| Compound | Space group | Method | Remark | Result |
|---|---|---|---|---|
| HgGaI | No. 156 | r2SCAN+rVV10 | - | unit cell volume (Z = 1) 94.34 Å³; volume per atom 31.45 Å³ |
| Si5CGe4 | No. 160 | MACE-MPA-0 (machine-learned potential) | - | unit-cell volume (hexagonal axes) 586.8 Å³; number of formula units Z 3 |
| Mn3Ga | Pm-3n | GGA-PBE | not the ground state | unit cell volume 92.31 Å³; number of formula units Z 2 |
| Au2Pd3In | No. 187 | HSE | - | cell volume 102.5 Å³; number of formula units Z 1; volume per atom 17.09 Å³ |
| HfAu2 | No. 139 | GGA-PBE | - | conventional cell volume 112.1 Å³; number of formula units Z 2 |
| chalcopyrite ZnSiP2 | - | r²SCAN | - | volume of the unit cell 302.0 Å³; number of formula units Z 4; volume per atom 18.87 Å³ |
| Al2B2N3As | No. 156 | PET-OMat-S (machine-learned potential) | - | cell volume 83.59 Å³; number of atoms in the cell 8 |
| PtCu | No. 141 | EAM (force field) | - | unit-cell volume 102.5 Å³; number of formula units Z 4; volume per atom 12.81 Å³ |
| MoGa | No. 166 | MACE-MPA-0 (machine-learned potential) | - | cell volume V (hexagonal axes, 6 atoms) 93.12 Å³ |
| Ba2HgMoO6 | No. 87 | CHGNet 0.3.0+D3(BJ) (machine-learned potential) | - | unit cell volume 307.4 Å³; number of atoms in the cell 20 |
| Mg2PdZn | No. 123 | GGA-PBE | - | unit-cell volume (Z = 1) 67.80 Å³ |
| HgF2 | No. 141 | r²SCAN | - | cell volume (Z = 4) 229.3 Å³ |